{"formula": "danburite (CaSi2B2O8)", "case": "sodium interstitial", "xc": "r2SCAN, against HSE06's band edges", "defect donor level below the conduction band edge [eV]": 1.47, "defect acceptor level above the valence band edge [eV]": 6.20, "ionization energy of the deepest defect level, measured from the nearer band edge [eV]": 1.47}
{"formula": "K2GeTeO6", "sg": "R3", "xc": "r2SCAN", "principal component of the electric field gradient at the germanium site [×10²¹ V/m²]": 0.55, "ηQ(Ge)": 0.00, "magnitude of the Ge quadrupole coupling constant [MHz]": 2.60, "highest zero-field quadrupole resonance frequency of the Ge nuclei [MHz]": 0.434, "principal component of the electric field gradient at the tellurium site [×10²¹ V/m²]": 1.51, "ηQ(Te)": 0.00}
{"formula": "wurtzite GaN", "case": "interstitial nitrogen adjacent to aluminum replacing gallium", "xc": "HSE06", "(3+/2+) level relative to the valence band maximum [eV]": 0.12, "(3+/2+) level's depth below the conduction band minimum [eV]": 3.08, "(2+/1+) level relative to the valence band maximum [eV]": 0.33, "(2+/1+) level's depth below the conduction band minimum [eV]": 2.87, "(1+/0) level relative to the valence band maximum [eV]": 1.92, "(1+/0) level's depth below the conduction band minimum [eV]": 1.28}
{"formula": "Cu2GeSe3", "sg": "Cmc21", "xc": "r2SCAN shifted to the HSE06 gap", "computed absorption onset relative to the band gap [eV]": 0.03, "direct absorption edge (α = 10 μm⁻¹) [eV]": 1.51, "coefficient of direct absorption for 589 nm light [per μm]": 19, "maximum theoretical PV efficiency for a 0.5-micrometer-thick absorber (direct absorption only) [%]": 24.6}